Computed values

When CdInCrS<sub>4</sub> [Imma] is calculated with DFT-r2SCAN, the avg. Bader charge (Cd) is 0.96 e, the avg. Bader charge (In) is 1.46 e, the avg. Bader charge (Cr) is 1.45 e and the avg. Bader charge (S) is -0.97 e.

When MgSe [R3m] is calculated with r²SCAN and r²SCAN+rVV10 (remark: signs depend on the cell's orientation), the purely electronic Pockels coefficient r33 is -0.50 pm/V, the purely electronic Pockels coefficient r13 is 0.39 pm/V, the purely electronic Pockels coefficient r22 is -0.22 pm/V and the purely electronic Pockels coefficient r51 is 0.38 pm/V.

We ran DFT-r2SCAN on CaZrZn [I4/mmm] and found that its Fermi-level density of states is 0.75 per eV per atom.

We ran r²SCAN and r²SCAN+rVV10 on MgHgSe<sub>2</sub> [Pmn2<sub>1</sub>] (remark: signs depend on the cell's orientation) and found that its Pockels tensor component r<sub>33</sub> is -9.89 pm/V, its Pockels tensor component r<sub>13</sub> is 4.55 pm/V, its Pockels tensor component r<sub>51</sub> is 4.27 pm/V, its Pockels tensor component r<sub>23</sub> is 2.53 pm/V and its Pockels tensor component r<sub>42</sub> is 2.15 pm/V.

We ran r²SCAN+D3(BJ) on Ge<sub>4</sub>SF<sub>6</sub> [R3] (at a pressure of 3 GPa) and found that its softest optical mode frequency at q = 0 (negative if unstable) is 73.03 cm⁻¹.

We ran HSE06 + spin-orbit coupling on β′-Mg<sub>9</sub>Si<sub>5</sub> and found that its a-axis electrical conductivity per relaxation time σ/τ of the undoped material at 300 K is 0.047 ×10¹⁸ per Ω m s, its a-axis electrical conductivity per relaxation time σ/τ of the undoped material at 600 K is 0.71 ×10¹⁸ per Ω m s, its a-axis electrical conductivity per relaxation time σ/τ of the undoped material at 900 K is 2.4 ×10¹⁸ per Ω m s, its σ<sub>c</sub>/τ (undoped, 300 K) is 0.12 ×10¹⁸ per Ω m s, its σ<sub>c</sub>/τ (undoped, 600 K) is 2.0 ×10¹⁸ per Ω m s and its σ<sub>c</sub>/τ (undoped, 900 K) is 6.8 ×10¹⁸ per Ω m s.

We ran DFT-r2SCAN on Na<sub>3</sub>VO<sub>3</sub>S [R3c] (remark: signs depend on the cell's orientation) and found that its purely electronic Pockels coefficient r13 is 1.83 pm/V, its purely electronic Pockels coefficient r51 is 1.56 pm/V, its purely electronic Pockels coefficient r33 is -1.85 pm/V and its purely electronic Pockels coefficient r22 is 0.35 pm/V.

We ran DFT-r2SCAN on K<sub>2</sub>Hg<sub>3</sub>V<sub>2</sub>O<sub>8</sub>(OH)<sub>2</sub> [C2/m] and found that its average Bader volume per K atom is 20.9 Å3, its average Bader volume per Hg atom is 19.9 Å3, its average Bader volume per V atom is 7.6 Å3, its average Bader volume per O atom is 16.9 Å3 and its average Bader volume per H atom is 1.6 Å3.